Simulation summary

compound & space group & functional & magnitude of C$_{Q}$(Co) [MHz] & highest ν$_{NQR}$(Co) [MHz] & V$_{zz}$ at the As nucleus [×10²¹ V/m²] & (V$_{xx}$ − V$_{yy}$)/V$_{zz}$ at the As site & magnitude of C$_{Q}$(As) [MHz] & highest ν$_{NQR}$(As) [MHz] \\
\hline
LaCo2As2 & I4/mmm & r2SCAN & 31.8 & 6.82 & 11.8 & 0.00 & 88.4 & 44.2 \\